Simulation summary

According to r2SCAN with the coupling to phonons, CdLi$_4$B$_4$ (P$\bar{3}$m1) has a Sommerfeld coefficient γ in r2SCAN of 5.24 mJ/(mol K²).
At the r2SCAN with the coupling to phonons level, HfNbSi (Pnma) shows a Sommerfeld coefficient γ in r2SCAN of 5.13 mJ/(mol K²).
According to r2SCAN with the coupling to phonons, Ga$_2$BeNb (I4/mmm) has a Sommerfeld coefficient γ in r2SCAN of 3.48 mJ/(mol K²).
At the r2SCAN with the coupling to phonons level, NaCa4Be5Si5 (P-6m2) shows a Sommerfeld coefficient γ in r2SCAN of 10.02 mJ/(mol K²).
According to r2SCAN with the coupling to phonons, BaCd (Pm-3m) has a Sommerfeld coefficient γ in r2SCAN of 4.81 mJ/(mol K²).
According to r2SCAN with the coupling to phonons, Cu$_2$PdNiSr$_4$ (Pm) has a Sommerfeld coefficient γ in r2SCAN of 14.33 mJ/(mol K²).
According to r2SCAN with the coupling to phonons, AlMoNb$_2$Zr$_2$ (Ama2) has a Sommerfeld coefficient γ in r2SCAN of 34.02 mJ/(mol K²).
According to r2SCAN with the coupling to phonons, Be$_5$Rh (F$\bar{4}$3m) has a Sommerfeld coefficient γ in r2SCAN of 5.12 mJ/(mol K²).
At the r2SCAN with the coupling to phonons level, Li2AgIn (F-43m) shows a Sommerfeld coefficient γ in r2SCAN of 4.11 mJ/(mol K²).
According to r2SCAN with the coupling to phonons, Nb$_2$CN (R$\bar{3}$m) has a Sommerfeld coefficient γ in r2SCAN of 4.82 mJ/(mol K²).
At the r2SCAN with the coupling to phonons level, Ba$_3$NaN (P6$_3$/mmc) shows a Sommerfeld coefficient γ in r2SCAN of 9.84 mJ/(mol K²).
At the r2SCAN with the coupling to phonons level, IrAs2 (Pa-3) shows a Sommerfeld coefficient γ in r2SCAN of 17.90 mJ/(mol K²).
At the r2SCAN with the coupling to phonons level, PbHgLi$_2$ (Fm$\bar{3}$m) shows a Sommerfeld coefficient γ in r2SCAN of 6.03 mJ/(mol K²).
According to r2SCAN with the coupling to phonons, CeRhPt4Si (P4/mmm) has a Sommerfeld coefficient γ in r2SCAN of 4.73 mJ/(mol K²).
At the r2SCAN with the coupling to phonons level, AlCuLi$_2$ (F$\bar{4}$3m) shows a Sommerfeld coefficient γ in r2SCAN of 3.98 mJ/(mol K²).
According to r2SCAN with the coupling to phonons, RhAs (Pnma) has a Sommerfeld coefficient γ in r2SCAN of 2.88 mJ/(mol K²).
At the r2SCAN with the coupling to phonons level, Sn$_3$Au$_8$Li$_5$ (Pm$\bar{3}$m) shows a Sommerfeld coefficient γ in r2SCAN of 15.90 mJ/(mol K²).
At the r2SCAN with the coupling to phonons level, TlLa$_2$H$_2$ (I4/mmm) shows a Sommerfeld coefficient γ in r2SCAN of 5.49 mJ/(mol K²).
According to r2SCAN with the coupling to phonons, fluorite-type scandium(II) hydride (Fm$\bar{3}$m) has a Sommerfeld coefficient γ in r2SCAN of 2.07 mJ/(mol K²).
According to r2SCAN with the coupling to phonons, AlNb$_{12}$Ge$_2$Sb (Fm$\bar{3}$) has a Sommerfeld coefficient γ in r2SCAN of 140.99 mJ/(mol K²).
According to r2SCAN with the coupling to phonons, IrRhY$_2$ (Fm$\bar{3}$m) has a Sommerfeld coefficient γ in r2SCAN of 3.75 mJ/(mol K²).
According to r2SCAN with the coupling to phonons, cubic Sn$_3$Y has a Sommerfeld coefficient γ in r2SCAN of 11.99 mJ/(mol K²).
According to r2SCAN with the coupling to phonons, Rh$_8$MgY$_2$Li (P$\bar{4}$m2) has a Sommerfeld coefficient γ in r2SCAN of 46.64 mJ/(mol K²).
At the r2SCAN with the coupling to phonons level, Cd$_3$Sm (Pm$\bar{3}$m) shows a Sommerfeld coefficient γ in r2SCAN of 16.18 mJ/(mol K²).